TiGeSi (F222) by PET-OMat-S (machine-learned potential) => volume of the unit cell 363.9 Å³, number of formula units Z 8
K₂PbVCl₆ (P1̄) by r²SCAN+U+rVV10 => volume of the unit cell 276.6 Å³, number of atoms in the cell 10
NiAsP (Cc) by PBE => unit cell volume (12 atoms) 198.2 Å³
LaNbO4 (F-43m) by vdW-DF3-opt1 => unit cell volume (Z = 4) 856.4 Å³
KNaSO₄ (I4̄) by HSE06 => unit cell volume 232.3 Å³, number of formula units Z 2, volume per atom 16.59 Å³
Mo₃WO₁₂ (Pm) by PET-OMAD-S (machine-learned potential) => volume of the unit cell 224.0 Å³, number of formula units Z 1, volume per atom 14.00 Å³
Ni₄AgCuSn₂ (P4/mmm) by LDA => volume of the unit cell (8 atoms) 105.7 Å³
Sc2S (P4/nmm) by PET-OMat-S (machine-learned potential) => unit-cell volume 125.2 Å³, number of atoms in the cell 6